{"compound": "skippenite (Bi2Se2Te)", "space_group": "R-3m", "method": "DFT (LDA)", "energy relative to the Pm structure [meV/atom]": 7.23, "shear modulus (Hill average) [GPa]": 27.51, "Young's modulus (Hill average) [GPa]": 68.79, "Poisson's ratio (Hill average)": 0.250}